We ran r2SCAN+rVV10 on TaN (11-20) (P-62m) on top of MnO₂ (100) (P4₂/mnm) and found that its minimum distance across the interface d_min is 1.94 Å.

We ran r2SCAN+rVV10 on Nb₃Ge (111) (Pm-3n) on top of Ho₂O₂Se (0001) (P-3m1) and found that its minimum distance across the interface d_min is 2.09 Å and its interface dipole potential step ΔV is 0.73 eV.

We ran r2SCAN+rVV10 on Mo₃Ga (111) (Pm-3n) on top of PoO₂ (111) (Fm-3m) and found that its minimum distance across the interface d_min is 1.95 Å.

When Nb₂B₃ (010) (Cmcm) on top of Cu₂HgSiS₄ (110) (Pmn2₁) is calculated with r2SCAN+rVV10, the minimum distance across the interface d_min is 2.37 Å and the interface dipole potential step ΔV is -0.191 eV.

We ran r2SCAN+rVV10 on PdCu₃ (100) (Pm-3m) on top of AlN (11-20) (P6₃mc) and found that its minimum distance across the interface d_min is 2.06 Å and its interface dipole potential step ΔV is 0.722 eV.

We ran r2SCAN+rVV10 on Nb₅Se₄ (110) (I4/m) on top of SrS (100) (Fm-3m) and found that its minimum distance across the interface d_min is 2.84 Å and its interface dipole potential step ΔV is 0.86 eV.

We ran r2SCAN+rVV10 on InGaSb₂ (001) (P-4m2) [zincblende (100)] on top of HgCdTe₂ (001) (P-4m2) [zincblende (100)], fit 2 and found that its closest atomic contact across the interface is 2.76 Å.

We ran r2SCAN+rVV10 on R-3m Sb(0001) on Pnna GeAsSe(001) and found that its minimum distance across the interface d_min is 3.48 Å and its interface dipole potential step ΔV is -0.09 eV.

We ran r2SCAN+rVV10 on Cmcm YGe3(010) on C2/m Nb6C5(021) and found that its minimum distance across the interface d_min is 2.01 Å.

When TiGa₃ (112) (I4/mmm) on top of 4H SiC (11-20) is calculated with r2SCAN+rVV10, the minimum distance across the interface d_min is 2.07 Å and the interface dipole potential step ΔV is -0.85 eV.

When TiN (100) (Fm-3m) on top of ZrO₂ (111) (Fm-3m) is calculated with r2SCAN+rVV10, the minimum distance across the interface d_min is 1.98 Å and the interface dipole potential step ΔV is -0.367 eV.

We ran r2SCAN+rVV10 on Pt₂Si (100) (I4/mmm) on top of ZnSiN₂ (100) (Pna2₁) and found that its minimum distance across the interface d_min is 1.77 Å and its interface dipole potential step ΔV is 0.21 eV.